According to PW91, δ-AuSn [P63/mmc] (-1.6% biaxial strain in the (11-20) plane) has an electronic DOS in a window of about ±0.2 eV centered on the Fermi energy of 0.345 states/eV per atom, an average Fermi velocity of 11.11 10⁵ m/s, an E_strain of 3.733 meV per atom and a mean biaxial stress (tension positive) of -1.692 GPa.
At the r2SCAN level, α-Sc (at p = 1.5 GPa) shows an electronic DOS in a window of about ±0.2 eV centered on the Fermi energy of 1.873 states/eV per atom, an average Fermi velocity of 2.422 10⁵ m/s, a polarization-averaged intraband plasma energy of 3.882 eV, a ħω_p,ab of 3.143 eV, a ħω_p,c of 5.044 eV and a ρ_0λ averaged over transport directions of 8.959 10⁻¹⁶ Ω m².
At the LDA level, Pt2Ni2SiGe3 [Pm] shows an electronic DOS in a window of about ±0.2 eV centered on the Fermi energy of 0.361 states/eV per atom.
At the LDA level, Co3NiSi4 [R3] (-1.2% strain applied along the [0001] axis) shows an electronic DOS in a window of about ±0.2 eV centered on the Fermi energy of 0.373 states/eV per atom, an E_strain of 1.610 meV per atom and a tension-positive uniaxial stress of -3.978 GPa.
At the PBE+rVV10L level, the (001) facet of B1 HfN (11.3 Å slab) shows an electronic DOS in a window of about ±0.2 eV centered on the Fermi energy of 0.330 states/eV per atom.
At the r2SCAN level, rutile-type RuO2 (+2.25% strain applied along the [110] axis) shows an electronic DOS in a window of about ±0.2 eV centered on the Fermi energy of 0.523 states/eV per atom, a polarization-averaged intraband plasma energy of 3.479 eV, a ρ_0λ averaged over transport directions of 13.02 10⁻¹⁶ Ω m², an E_strain of 7.203 meV per atom and a tension-positive uniaxial stress of 9.750 GPa. As measured, unstrained RuO2 (P42/mnm) has a plasma energy of 5.22 eV (Drude term of Drude-Lorentz fit, bulk).
At the r2SCAN level, A15 Zr3Au [Pm-3n] shows an electronic DOS in a window of about ±0.2 eV centered on the Fermi energy of 0.945 states/eV per atom.
According to PBEsol, W3Nb2 [I4/mmm] has an electronic DOS in a window of about ±0.2 eV centered on the Fermi energy of 0.508 states/eV per atom, a VRH shear modulus G of 106.5 GPa, a Young's modulus (Voigt–Reuss–Hill average) of 281.4 GPa, an elastic tensor component C11 of 441.4 GPa, an elastic tensor component C12 of 178.1 GPa and an elastic tensor component C13 of 172.2 GPa.